Computed values

| Formula | Space group | Method | Remark | Result |
|---|---|---|---|---|
| O5TiW | Pmc2_1, No. 26 | DFT-PBEsol | - | volume of the conventional unit cell (Z = 2) 223.5 Å³ |
| FeGaMg | Cmcm, No. 63 | DFT-r2SCAN | - | volume of the conventional unit cell 1105 Å³; number of atoms in the cell 72 |
| CN6Ti8 | Fm-3m, No. 225 | DFT-r2SCAN | - | volume of the conventional unit cell (60 atoms) 609.0 Å³ |
| CdCs2S2 | Ibam, No. 72 | SCAN+rVV10 | - | volume of the conventional unit cell (Z = 4) 687.8 Å³ |
| B6P | R-3m, No. 166 | MS2 | - | volume of the conventional unit cell (hexagonal axes, 42 atoms) 362.5 Å³ |
| OSSr2 | R-3m, No. 166 | DFT-PBE | - | volume of the conventional unit cell (hexagonal axes) 268.4 Å³; number of atoms in the cell 12; volume per atom 22.37 Å³ |
| GaInS2 | Pmn2_1, No. 31 | DFT-r2SCAN | doubtful: it relaxed to a cell whose proportions differ from the given one's by over 8% | volume of the conventional unit cell (8 atoms) 184.4 Å³ |
| Ga4Ni13Sc6 | Im-3m, No. 229 | DFT-r2SCAN | - | volume of the conventional unit cell (46 atoms) 635.3 Å³ |